Calculated properties

We ran hybrid DFT (HSE06) on Na2PdP2O7 (C2/c) and found that its theoretical VBM–CBM gap is 3.70 eV.